Within PET-OMat-S (machine-learned potential), CdHg<sub>4</sub>ZnSe<sub>6</sub> (#8) is found to have a cell volume (24 atoms) of 704.3 Å³ and a volume per atom of 29.35 Å³.
SrSbSe<sub>2</sub>I (#62) was studied in r2SCAN, where its volume of the conventional unit cell (Z = 4) equals 652.6 Å³.
Sn<sub>3</sub>GeO<sub>8</sub> (#148) was studied in rev-vdW-DF2, where its unit cell volume (hexagonal axes) equals 385.3 Å³, its number of formula units Z equals 3 and its volume per atom equals 10.70 Å³.
PrFeCo<sub>3</sub>B (#191) was studied in PBE, where its cell volume equals 156.6 Å³ and its number of atoms in the cell equals 12.
Pd<sub>2</sub>Zn<sub>6</sub>Al (#12) was studied in r2SCAN, where its conventional cell volume equals 261.4 Å³ and its number of atoms in the cell equals 18.
Within r2SCAN, BaRhPdSn<sub>2</sub> (#119) is found to have a volume of the conventional unit cell of 250.3 Å³, a number of formula units Z of 2 and a volume per atom of 25.03 Å³.
PaSc<sub>2</sub>Fe<sub>2</sub> (#71) was studied in r2SCAN, where its conventional cell volume (10 atoms) equals 179.5 Å³ and its volume per atom equals 17.95 Å³.
Within r²SCAN+rVV10, Y<sub>6</sub>BiAs<sub>4</sub> (#63) is found to have a cell volume V (Z = 4) of 1162 Å³.
Na<sub>2</sub>RbPS<sub>4</sub> (#121) was studied in r2SCAN, where its conventional cell volume equals 414.4 Å³, its number of formula units Z equals 2 and its volume per atom equals 25.90 Å³.
Within CHGNet 0.3.0 (machine-learned potential), Sr<sub>3</sub>CoIrO<sub>6</sub> (#167) is found to have a conventional cell volume (hexagonal axes) of 917.9 Å³, a number of formula units Z of 6 and a volume per atom of 13.91 Å³.
Mn<sub>2</sub>C (#140) was studied in HSE06 (remark: doubtful: it relaxed to a cell whose proportions differ from the given one's by over 8%), where its unit cell volume (Z = 4) equals 132.9 Å³.
Within r2SCAN, ReRuB4 (P-6m2) is found to have a conventional cell volume of 53.82 Å³, a number of atoms in the cell of 6 and a volume per atom of 8.970 Å³.
Co<sub>2</sub>Ni<sub>2</sub>Cu<sub>4</sub>Al<sub>7</sub> (#156) was studied in MACE-MPA-0 (machine-learned potential), where its volume of the conventional unit cell (15 atoms) equals 211.6 Å³ and its volume per atom equals 14.10 Å³.
Within MACE-MPA-0+D3(BJ) (machine-learned potential), Sr<sub>2</sub>ZrSnO<sub>6</sub> (#87) is found to have a cell volume V (Z = 2) of 275.4 Å³.
In<sub>2</sub>MnZr<sub>2</sub>S<sub>6</sub> (#12) was studied in PBEsol, where its volume of the conventional unit cell equals 496.0 Å³, its number of formula units Z equals 2 and its volume per atom equals 22.55 Å³.
zinc-blende BP was studied in r2SCAN, where its conventional cell volume (Z = 4) equals 93.28 Å³ and its volume per atom equals 11.66 Å³.
RhPd2In3 (P4/mmm) was studied in SG4, where its cell volume V (Z = 1) equals 101.0 Å³ and its volume per atom equals 16.83 Å³.
Mg<sub>8</sub>Ga (#139) was studied in MACE-MPA-0 (machine-learned potential), where its volume of the conventional unit cell (18 atoms) equals 395.8 Å³.
SrNiAlSi<sub>2</sub> (#129) was studied in r2SCAN, where its cell volume (Z = 2) equals 176.3 Å³.
TaRu<sub>7</sub> (#187) was studied in optB86b-vdW, where its conventional cell volume equals 112.4 Å³ and its number of atoms in the cell equals 8.
Within r2SCAN, Sc<sub>2</sub>RhGa (#225) is found to have a cell volume V of 282.6 Å³ and a number of formula units Z of 4.
WMoS2Se2 (P3m1) was studied in PET-MAD-S 1.6+D3(BJ) (machine-learned potential), where its cell volume equals 115.2 Å³, its number of atoms in the cell equals 6 and its volume per atom equals 19.19 Å³.
Cs<sub>2</sub>AuTl (#225) was studied in PBE, where its unit-cell volume (Z = 4) equals 730.1 Å³.
BaSrTi<sub>2</sub>O<sub>6</sub> (#99) was studied in MACE-MPA-0 (machine-learned potential), where its cell volume V (10 atoms) equals 128.5 Å³.